DFT results

| compound | symmetry | case | functional | remark | result |
|---|---|---|---|---|---|
| Ge3Si3C2 | R3m | - | DFT (r2SCAN) | - | formation enthalpy 0.44 eV per atom |
| Ba2MgGa2P4 | C2/m | Al on Mg's site, in the growth that favours it most | r2SCAN with HSE06 band edges | - | defect formation energy E^f for a mid-gap Fermi level 0.45 eV |
| Tl3Rh3NpS8 | R-3m | - | DFT (r2SCAN) | - | occupation n_6s per Tl atom 1.8; occupied Tl 6s band centre relative to E_F -5.42 eV; occupation n_6p per Tl atom 0.9; occupation n_4d per Rh atom 7.8; occupied Rh 4d band centre relative to E_F -2.85 eV; occupation n_6d per Np atom 2.4 |
| Ca₂ZnBiAs | P2₁/m | - | r2SCAN+rVV10 shifted to the HSE06 gap | - | static refractive index n(0) 3.41; optical dielectric constant 11.6; index of refraction at 589 nm 4.43; long-wavelength birefringence 0.699; refractive-index anisotropy at 589 nm 0.493; photon energy at which the direct absorption coefficient reaches 1 μm⁻¹ 0.91 eV |
| CsCl-type YbCd | - | - | DFT (r2SCAN) | - | ω_p 4.52 eV; v_F,rms 4.39 ×10⁵ m/s; ρ_0λ product 12.2 ×10⁻¹⁶ Ω m² |
| Ho₂MgSi₂ | P4/mbm | - | DFT (r2SCAN) | - | mean atomic volume 21.2 A^3/atom |
| Ca2(O2)F2 | P-3m1 | - | r2SCAN+rVV10 | - | net magnetic moment μ 0.00 μB per atom |
| NiSi2 | Fm-3m | spin-orbit: if heavy | anisotropic Eliashberg theory in r2SCAN | - | anisotropic Migdal–Eliashberg critical temperature T_c (r²SCAN, SOC-corrected where applicable) 0.0 K |
| amorphous aluminum zirconium oxide (Al₀.₈Zr₀.₂O₁.₆) | - | - | r2SCAN+rVV10 | a learned potential made the glass | average Born effective charge of Al 2.86 e; average Born effective charge of O -2.01 e; average Born effective charge of Zr 4.58 e |
| Cs₂VW₃O₁₂ | R3̄m | - | r2SCAN+U | - | m* of holes parallel to the (001) plane 4.0 m0; effective hole mass along the crystallographic c axis 3.0 m0 |
| Ba3(PSe4)(PO4) | P-1 | - | r2SCAN with spin–orbit coupling | - | relaxation-time-normalized electrical conductivity of the undoped crystal along its most conductive axis at 900 K 0.00022 ×10¹⁸ per Ω m s; undoped σ/τ along the second-best conducting axis at 900 K 7.2e-05 ×10¹⁸ per Ω m s; σ_3/τ (undoped, 900 K) 4.7e-05 ×10¹⁸ per Ω m s |
| Zn₅Al | Cmmm | - | DFT (r2SCAN) | - | interband ε_2 at 3 eV 14; interband ε_2 at 5 eV 1.6 |
| Cs3Tl3CrBr8 | C2/m | - | r2SCAN+U+rVV10 | - | m_e* 4.40 m0 |
| PdSeO₄ | C2/c | - | HSE06+BSE | - | E_opt (first bright exciton) 2.872 eV |
| Y0.762Mg0.238NiSb | F-43m | random alloy | DFT (r2SCAN) | - | mean atomic volume 20.6 A^3/atom |
| AgPS | Pnma | - | r2SCAN with spin–orbit coupling | The undoped crystal's own electrons and holes change the coefficient by 10 μV/K or more up to 10¹⁹ per cm³ at 600 K and up to 10²⁰ at 900 K, and the second set's often at heavier doping and lower temperature too. Those values, of which some even have their sign reversed, hang on the gap, and on giving electrons and holes the same relaxation time. r2SCAN usually makes a gap too narrow. HSE06 gives these bands a gap of 0.89 eV | 300 K thermoelectric power (TEP) without doping -38 μV/K; 600 K thermoelectric power (TEP) without doping -73 μV/K; 900 K thermoelectric power (TEP) without doping -82 μV/K |